We ran r²SCAN on LaIr2B2C (I4/mmm, no. 139) and found that its ħω_p is 4.78 eV, its r.m.s. Fermi speed is 5.55 ×10⁵ m/s, its interconnect figure of merit ρλ is 12.8 ×10⁻¹⁶ Ω m², its ħω_p,min is 3.65 eV, its maximum Drude plasma frequency is 5.26 eV and its best-axis ρλ is 11.2 ×10⁻¹⁶ Ω m².
When HoPd2Ge2 (I4/mmm) is calculated with r²SCAN, the ħω_p is 5.57 eV, the r.m.s. Fermi speed is 6.93 ×10⁵ m/s, the interconnect figure of merit ρλ is 11.4 ×10⁻¹⁶ Ω m², the ħω_p,min is 4.66 eV, the maximum Drude plasma frequency is 7.05 eV and the best-axis ρλ is 7.64 ×10⁻¹⁶ Ω m².
We ran r²SCAN on PdPtCuIn (I-4m2) and found that its ħω_p is 6.87 eV, its r.m.s. Fermi speed is 11.0 ×10⁵ m/s, its interconnect figure of merit ρλ is 11.5 ×10⁻¹⁶ Ω m², its ħω_p,min is 5.92 eV, its maximum Drude plasma frequency is 8.46 eV and its best-axis ρλ is 7.62 ×10⁻¹⁶ Ω m².
We ran r²SCAN on BaPd2InAl (P4/nmm) and found that its ħω_p is 4.58 eV, its r.m.s. Fermi speed is 5.86 ×10⁵ m/s, its interconnect figure of merit ρλ is 14.5 ×10⁻¹⁶ Ω m², its ħω_p,min is 3.22 eV, its maximum Drude plasma frequency is 5.12 eV and its best-axis ρλ is 11.2 ×10⁻¹⁶ Ω m².